At the r²SCAN level, AlFe8Sc3 (P3m1) shows an energy of formation of -0.14 eV per atom.

According to r²SCAN, Fe8Co2Ni (C2/m) has a shear modulus of 91.1 GPa, a Young's modulus of 235 GPa, a Poisson ratio of 0.29, a density of 8.15 g/cm³, a hydrostatic bulk modulus of 189 GPa and a universal anisotropy index of 0.91.

At the r2SCAN+U shifted to the HSE06 gap level, Tl2NiO4 (Ima2) shows a refractive index at 589 nm (along a) of 2.59, a refractive index at 589 nm (along b) of 2.60 and a refractive index at 589 nm (along c) of 2.57.

At the r2SCAN+SOC level, hole carriers in B4O7Sr (Pmn21) (remark: The holes are so heavy that they may hop rather than move in bands, which the calculation assumes) shows a Seebeck coefficient at 600 K (doping 1e+18 per cm³) of 820 μV/K, a Seebeck coefficient at 600 K (doping 1e+19 per cm³) of 622 μV/K, a Seebeck coefficient at 600 K (doping 1e+20 per cm³) of 423 μV/K and a Seebeck coefficient at 600 K (doping 1e+21 per cm³) of 225 μV/K.

According to r²SCAN, Au2Ga2ScSr (P-3m1) has an elastic constant (C11) of 173 GPa, an elastic constant (C12) of 70.1 GPa, an elastic constant (C13) of 32.1 GPa, an elastic constant (C33) of 101 GPa, an elastic constant (C44) of 27.0 GPa and an elastic constant (C14) of 4.1 GPa.

According to r2SCAN+rVV10, Cl4ErNa (P2/c) (calculated at 300 K) has a lattice thermal conductivity of 0.97 W/(m K), an isotopically pure lattice thermal conductivity of 0.98 W/(m K), a lattice thermal conductivity in 100 nm grains of 0.80 W/(m K), a lattice thermal diffusivity of 0.65 mm²/s, an isochoric heat capacity of 1.50 MJ/(m³ K) and a heat capacity weighted anharmonic linewidth percent of frequency of 5.7.

At the r²SCAN level, Al3Zr5 (P63/mcm) shows a net moment of 0.00 μB per atom.

According to r2SCAN+rVV10, Br6Cs2Po (Fm-3m) has a mean Bader basin volume (Cs) of 38.6 Å³, a mean Bader basin volume (Po) of 20.4 Å³ and a mean Bader basin volume (Br) of 38.5 Å³.

At the GGA-PBEsol level, CoFe2Ge (P4/mmm) (+1% biaxial strain parallel to (100), zero out-of-plane strain) shows a lowest optical phonon at the zone centre (negative if imaginary) of 146.9 cm⁻¹.

According to GGA-PBEsol, AlBInSb3 (P3m1) has a volume of 26.9 Å³ per atom.

According to r2SCAN+rVV10 with HSE06 band edges, S vacancy in rock-salt SrS (Fm-3m) (in the growth that favours it most) (remark: further charges may be stable) has a formation energy with Fermi level at valence band top (charge +2) of -3.94 eV, a formation energy with Fermi level at valence band top (charge +1) of -2.44 eV and a formation energy with Fermi level at valence band top (charge 0) of 0.44 eV.

According to r2SCAN+rVV10, CeK3S6U2 (C2/m) has an energy above hull of 0.0 meV/atom, a cohesive energy of 5.03 eV/atom, a density of 4.70 g/cm³ and a formation energy with spin-orbit coupling of -1.885 eV/atom.